C34H28CaN2O8P2 (C2) by r²SCAN+rVV10 -> volume of the unit cell 1514 Å³, number of atoms in the cell 150
sodium tin chloride Na₃Sn₄Cl₁₂ (Im3̄, No. 204) by r²SCAN+rVV10 -> unit cell volume (Z = 2) 1114 Å³, volume per atom 29.32 Å³
sodium indium sulfide NaInS₂ (P3̄m1, No. 164) by PET-OMat-S (machine-learned potential) -> volume of the conventional unit cell (Z = 1) 87.07 Å³
magnesium mercury oxide MgHgO₂ (R3̄m, No. 166) by r²SCANh -> unit cell volume (hexagonal axes, 12 atoms) 158.9 Å³, volume per atom 13.24 Å³
Ba₅Au(PO₄)₃ (P6₃/m, No. 176) by DFT (r2SCAN) -> unit cell volume 714.4 Å³, number of atoms in the cell 42, volume per atom 17.01 Å³
Sr-Cu-Al compound SrCu₃Al₂ (P6/mmm, No. 191) by r²SCAN+SOC -> unit-cell volume (Z = 1) 102.3 Å³
Ga₈P₂As₄BiSb (I4̄2m, No. 121) by DFT (r2SCAN) -> unit-cell volume 762.0 Å³, number of formula units Z 2, volume per atom 23.81 Å³
Li₁₀RhIrPd₈In₁₂ (F4̄3m, No. 216) by r²SCAN+rVV10 -> unit cell volume 2109 Å³, number of atoms in the cell 128
Ti-Co compound TiCo₅ (Cmmm, No. 65) by MEAM (force field) (remark: doubtful: it relaxed to a cell whose proportions differ from the given one's by over 8%) -> conventional cell volume 137.5 Å³, number of formula units Z 2, volume per atom 11.46 Å³
sodium silver bromide NaAg₄Br₅ (C2/m, No. 12) by PET-MAD-S 1.6 (machine-learned potential) -> unit-cell volume (20 atoms) 493.0 Å³
CrAl3 (P63/mmc) by CHGNet 0.3.0 (machine-learned potential) -> conventional cell volume 114.0 Å³, number of formula units Z 2, volume per atom 14.25 Å³
HfZr₂S₂Se₄ (P3m1, No. 156) by r²SCAN+D3(BJ) -> unit cell volume 220.2 Å³, number of atoms in the cell 9
SrSn2O5 (Cmce) by DFT (r2SCAN) -> unit cell volume 879.4 Å³, number of atoms in the cell 64
hafnium molybdenum phosphide HfMoP (P6̄2m, No. 189) by DFT-PBE -> unit cell volume 141.6 Å³, number of atoms in the cell 9
TlCdInBr6 (P312) by optB88-vdW -> unit cell volume (9 atoms) 307.6 Å³
B2 OsAl by DFT-PBE -> cell volume V (2 atoms) 27.50 Å³
strontium silver oxide SrAgO₂ (C2/m, No. 12) by DFT-PBEsol -> volume of the unit cell 241.7 Å³, number of formula units Z 4
Cu₂In₄SbAsTe₄ (C222, No. 21) by PET-MAD-S 1.6 (machine-learned potential) -> unit-cell volume (24 atoms) 736.4 Å³
Sr2MgAg4Zn3 (P-4m2) by DFT (r2SCAN) -> cell volume (10 atoms) 223.5 Å³
V-Pt compound V₅Pt (Cmmm, No. 65) by DFT (r2SCAN) -> unit-cell volume 161.4 Å³, number of atoms in the cell 12, volume per atom 13.45 Å³
uranium platinum silicide U₂PtSi₃ (Pmm2, No. 25) by DFT (r2SCAN) -> volume of the conventional unit cell 117.8 Å³, number of formula units Z 1
manganese selenide MnSe (R3̄m, No. 166) by DFT-PBEsol -> unit cell volume (hexagonal axes) 111.5 Å³, number of atoms in the cell 6
Nb-Mo-Ru compound Nb₅Mo₄Ru (P4/mmm, No. 123) by DFT (r2SCAN) -> unit-cell volume (10 atoms) 165.3 Å³
yttrium scandium aluminum nitride Y₂ScAlN₄ (C2/m, No. 12) by DFT-PBEsol -> unit cell volume 192.9 Å³, number of formula units Z 2